DFT results

When Zn₃BeS₄ (zinc beryllium sulfide) [R3m, no. 160] is calculated with HSE06, the electronic contribution to the dielectric constant is 5.08, the refractive index is 2.25, the Δn is 0.006, the reflectivity below the band gap is 0.149 and the electronic polarizability is 20.1 Å³ per formula unit.